Calculated properties

HSE06+SOC run on IrN2 (P21/c), holes finished: highest power factor over relaxation time (300 K) = 22 ×10¹⁰ W/(m K² s), highest power factor over relaxation time (600 K) = 59 ×10¹⁰ W/(m K² s), highest power factor over relaxation time (900 K) = 97 ×10¹⁰ W/(m K² s)
HSE06+SOC run on ZnSe (R3m, #160), p-type conduction finished: highest power factor over relaxation time (300 K) = 6.1 ×10¹⁰ W/(m K² s), highest power factor over relaxation time (600 K) = 16 ×10¹⁰ W/(m K² s), highest power factor over relaxation time (900 K) = 30 ×10¹⁰ W/(m K² s)